Q: What does r²SCAN with HSE06 band edges give for V_{O} in rhombohedral NaSn₂(PO₄)₃ (R3̄c) (at (0.02, 0.19, 0.91), Wyckoff 36f, defect E_form minimized over allowed chemical potentials) (remark: further charges may be stable)?
A: The formation energy with the Fermi level at midgap is 1.59 eV.